DFT results

formula; space group; functional; result
O'3-NaNiO2; C2/m; r2SCAN+D3; volume of the conventional unit cell (Z = 2) 77.04 Å³
Cu5O7 (copper oxide); C2/c, no. 15; r2SCAN meta-GGA; "conventional cell volume 475.7 Å³; number of formula units Z 4; volume per atom 9.910 Å³"
MoSiC2; P-4m2; PET-OMAD-S (machine-learned potential); "unit cell volume 91.94 Å³; number of atoms in the cell 8"
B5P3AsSb; R3m, no. 160; GFN1-xTB (tight binding); "unit cell volume (hexagonal axes) 391.7 Å³; number of atoms in the cell 30"
YCuCl4; I41/a; r2SCAN+D4; "unit cell volume 523.4 Å³; number of formula units Z 4"
AlBN2; Cm, no. 8; MACE-MPA-0 (machine-learned potential); "unit-cell volume (Z = 4) 143.3 Å³; volume per atom 8.959 Å³"
CS2; Cmce, no. 64; r2SCAN+rVV10; "volume of the conventional unit cell (12 atoms) 300.8 Å³; volume per atom 25.06 Å³"
PbGeTi2O6; P4/mmm, no. 123; DFT (PBEsol); volume of the conventional unit cell (10 atoms) 116.7 Å³
BiTeBr; P3m1, no. 156; vdW-DF3-opt2; unit cell volume (3 atoms) 103.9 Å³
orthorhombic PtGe; -; r2SCAN+D4; "unit cell volume (8 atoms) 130.1 Å³; volume per atom 16.26 Å³"
In2PN; Pmc2_1, no. 26; DFT (PBEsol); volume of the conventional unit cell (Z = 2) 158.9 Å³
YNiBC; P4/nmm, no. 129; r2SCAN meta-GGA; "unit cell volume 96.32 Å³; number of formula units Z 2"